Formula; Symmetry; System; Functional; Cleavage energy [meV/Å²]; Tensile surface stress averaged over directions [N/m]
tetragonal INTh; P4/nmm; (001) surface plane, I-terminated, with Th beneath; r2SCAN+rVV10; 18.2; 0.1